Computed values

Al1 As10 Ga1 In8 (space group Cm, No. 8), ε_[010] = -2%, uniaxial by DFT (r2SCAN) => longest distance from As to its first shell of neighbours 2.641 Å, mean transverse strain 0.531 %
Al2 As2 In3 Sb3 (space group Cm, No. 8), at 1.5 GPa by hybrid DFT (HSE06) => longest distance from As to its first shell of neighbours 2.640 Å, change in volume -2.589 %